Computed values

compound & symmetry & method & result \\
\hline
ScFeCo$_{4}$ & F$\bar{4}$3m, No. 216 & r2SCAN & net magnetic moment 8.89 μB per formula unit \\
Ti$_{2}$RhAl$_{3}$ & P6$_{3}$/mmc, No. 194 & r2SCAN & net magnetic moment per f.u. 2.54 μ_B \\
Co$_{2}$O(PO$_{4}$) & P4$_{1}$22, No. 91 & r²SCAN+U & net magnetic moment 0.00 μB per formula unit \\
Sc$_{3}$Al$_{2}$N$_{4}$ & P3m1, No. 156 & r2SCAN & net magnetic moment 0.00 μB per formula unit \\